According to r2SCAN+U, VP2O6 (C2/c, #15) has a M_tot of 0.00 μB per formula unit.
At the DFT-r2SCAN level, CaHgCd (P-6m2, #187) shows a M_tot of 0.00 μB per formula unit.
At the DFT-r2SCAN level, Rb2Cr3As3 (Amm2) shows a M_tot of 2.71 μB per formula unit.
According to DFT-r2SCAN, SrMgPF (P4/nmm, #129) has a M_tot of 0.00 μB per formula unit.
At the DFT-r2SCAN level, TiMnSb (P4/nmm, #129) shows a M_tot of 0.00 μB per formula unit.
According to r2SCANh, In2AlP3 (P3m1) has a M_tot of 0.00 μB per formula unit.
According to DFT-r2SCAN, Fe3Ir (Pm-3m) has a M_tot of 10.0 μB per formula unit.
According to EV93, uranium orthosilicate (I41/amd, #141) (remark: other calculations of this phase find no net moment) has a M_tot of 2.00 μB per formula unit.
At the DFT-PBEsol level, MnFeCo3Pd3 (P4mm, #99) (remark: another spin order may be lower) shows a M_tot of 11.98 μB per formula unit.
According to DFT-r2SCAN, Cs2Na4WO6 (P-3m1, #164) has a M_tot of 0.00 μB per formula unit.
According to HSEsol, LuMgHgAuS4 (P2/m, #10) has a M_tot of 0.00 μB per formula unit.
At the DFT-r2SCAN level, La2CuSiN4 (P1, #1) shows a M_tot of 0.04 μB per formula unit.
According to r2SCAN+rVV10, Cu3Pd(P2O7)2 (P1, #1) (remark: the magnetic order is undecided) has a M_tot of 1.00 μB per formula unit.
At the DFT-PBE level, cesium tetraiodomercurate(II) (P21, #4) shows a M_tot of 0.00 μB per formula unit.
According to DFT-r2SCAN, VZn8 (I4/mmm, #139) (remark: other calculations of this phase find no net moment) has a M_tot of 2.04 μB per formula unit.
At the r2SCAN+U level, Mg2V(PO4)(P2O7) (P21/c, #14) shows a M_tot of 2.00 μB per formula unit.
At the DFT-PBEsol level, PbZrO4 (I41/a, #88) shows a M_tot of 0.00 μB per formula unit.
According to r2SCAN+rVV10, Rb3SbSe2F4 (C2, #5) has a M_tot of 0.00 μB per formula unit.
At the DFT-r2SCAN level, FePt2Zn (I4/mmm, #139) shows a M_tot of 4.0 μB per formula unit.
At the DFT-PBE level, TaV4Al3 (I4/mcm) shows a M_tot of 0.00 μB per formula unit.
According to r2SCAN+rVV10, pyrochroite manganese hydroxide has a M_tot of 0.00 μB per formula unit.
According to PBE+U, Ca4NiFe8O17 (P1, #1) (remark: another spin order may be lower) has a M_tot of 12.0 μB per formula unit.
At the DFT-r2SCAN level, Co3Pt7 (C2/m, #12) shows a M_tot of 9.33 μB per formula unit.
According to AM05, Co2NCl (P3m1, #156) (remark: another spin order may be lower) has a M_tot of 1.27 μB per formula unit.
According to r2SCAN+rVV10, Ca20PbHgSn6As6Se18 (P-3m1, #164) has a M_tot of 0.00 μB per formula unit.
At the DFT-r2SCAN level, Fe3Co3Ni (I4mm, #107) (remark: another spin order may be lower) shows a M_tot of 14.52 μB per formula unit.
At the DFT-r2SCAN level, Sr4In2Ga (R-3m) shows a M_tot of 0.98 μB per formula unit.
At the DFT-r2SCAN level, Ba2CuS3 (Immm) shows a M_tot of 0.00 μB per formula unit.
According to DFT-r2SCAN, Hf24Si7PoO64 (P-42m, #111) has a M_tot of 0.00 μB per formula unit.
At the r2SCAN-L level, FeRhPdMn (I-4m2, #119) shows a M_tot of 0.29 μB per formula unit.
At the DFT-r2SCAN level, Sr2OsTaO6 (C2/m, #12) shows a M_tot of 1.0 μB per formula unit.
According to r2SCAN+rVV10, AgGe2SbTe4 (R-3m, #166) has a M_tot of 0.00 μB per formula unit.